{"compound": "BaMg2P2", "space_group": "P-3m1, no. 164", "method": "r2SCAN+rVV10", "r.m.s. amplitude of thermal vibration of Ba along the c-axis at T = 298 K [Å]": 0.092, "root mean square atomic displacement (Ba, ⊥ c, 298 K) [Å]": 0.091, "r.m.s. amplitude of thermal vibration of Mg along the c-axis at T = 298 K [Å]": 0.089, "root mean square atomic displacement (Mg, ⊥ c, 298 K) [Å]": 0.096, "r.m.s. amplitude of thermal vibration of P along the c-axis at T = 298 K [Å]": 0.084, "root mean square atomic displacement (P, ⊥ c, 298 K) [Å]": 0.085}
{"compound": "LaCuNb2O7Cl", "space_group": "Pbam", "method": "r2SCAN+U", "μ_Cu [μ_B]": 0.66, "μ_Cl [μ_B]": 0.16}
{"compound": "C8H10O4", "space_group": "P-1", "method": "HSE06", "calculated bandgap [eV]": 3.41}
{"compound": "ordered Mg0.25Zn0.75Te", "space_group": "Amm2, no. 38", "method": "r²SCAN", "min. optical phonon freq. at Γ (imag. as negative) [cm⁻¹]": 12.56}